Simulation summary

r²SCAN0 run on CsPrP4O12 (space group No. 14) finished: mass density = 3.80 g/cm3, E_hull (compound itself excluded from the hull) = -23 meV/atom
r²SCAN run on Na2TaNbO4 (space group P-3m1) finished: calculated band gap Eg = 1.57 eV
r²SCAN+U run on LaTi0.125Sc0.875O3 (space group Pnma), random alloy finished: heat of mixing = 1.4 meV/atom, alloy interaction parameter = 0.063 eV per shared site, mass density = 5.83 g/cm3, relative volume deviation from Vegard's law = 0.0 %
r²SCAN+rVV10 run on Cs2NaSbBr6 (space group No. 225) finished: total magnetic moment per atom = 0.00 μB/atom
r²SCAN run on Ge5SSe3Te (space group No. 160), at 3 gigapascals (remark: without LO-TO splitting) finished: highest-frequency Γ mode without LO–TO splitting = 254 cm^-1
r²SCAN run on YPd2Zn2 (space group No. 139) finished: heat of formation = -0.65 eV per atom
r²SCAN+rVV10 run on Tl2AuBr5 (space group No. 12) finished: effective electron mass in the b direction = 0.18 m0, electron effective mass along c = 0.36 m0, electron effective mass perpendicular to the bc plane = 10 m0
HSE06 + spin-orbit coupling run on Bi2Se3 (space group C2/m) finished: undoped electrical conductivity over relaxation time along the best-conducting direction at 300 K = 4.6e-05 ×10¹⁸ per Ω m s, undoped electrical conductivity over relaxation time along the best-conducting direction at 600 K = 0.031 ×10¹⁸ per Ω m s, undoped electrical conductivity over relaxation time along the best-conducting direction at 900 K = 0.36 ×10¹⁸ per Ω m s, second-highest principal conductivity over scattering time at 300 K without doping = 4.3e-05 ×10¹⁸ per Ω m s, second-highest principal conductivity over scattering time at 600 K without doping = 0.031 ×10¹⁸ per Ω m s, second-highest principal conductivity over scattering time at 900 K without doping = 0.35 ×10¹⁸ per Ω m s
HSE run on Sn2Cd3S2Te3 (space group No. 12), using the Sn2Ge3S2Te3 cell parameters finished: density of states within about 0.2 eV of the Fermi energy = 0.061 states/eV per atom
r²SCAN run on (311)-oriented LiCo5S8 surface (space group No. 216) finished: surface energy per unit area = 0.86 J m⁻²
r²SCAN run on Rh5PdGa6 (space group Immm) finished: color coordinate L* = 72, a* value = -1, CIELAB b* = -1, CIELAB chroma C* = 1
r²SCAN+U run on CsW(PO4)2 (space group No. 12) finished: W-projected spin moment magnitude from a calculation with spin-orbit coupling = 0.44 μ_B
HSE run on Cs2LiTiCl6 (space group No. 71) finished: calculated minimum direct band gap = 2.56 eV
r²SCAN+rVV10 run on amorphous B63Ca37 oxide (remark: a learned potential made the glass) finished: longitudinal sound velocity = 5.69 km/s, vT = 2.90 km/s
r²SCAN+U shifted to the HSE06 gap run on CaCoFeF6 (space group No. 102) finished: no(589 nm) = 1.51, refractive index for 589 nm light polarised parallel to the c-axis = 1.53
r²SCAN + spin-orbit coupling run on BaCa2S3 (space group No. 164), electrons as charge carriers finished: thermopower S with 1e+18 carriers/cm³ at 600 K = -596 uV/K, thermopower S with 1e+19 carriers/cm³ at 600 K = -398 uV/K, thermopower S with 1e+20 carriers/cm³ at 600 K = -208 uV/K, thermopower S with 1e+21 carriers/cm³ at 600 K = -63 uV/K